Computed values

| compound | symmetry | functional | minimum Er–Te interatomic distance [Å] | minimum Pr–Te interatomic distance [Å] | minimum In–Te interatomic distance [Å] |
|---|---|---|---|---|---|
| Pr2ErIn3Te6 | C2/m | r²SCAN+rVV10 | 3.07 | 3.18 | 3.35 |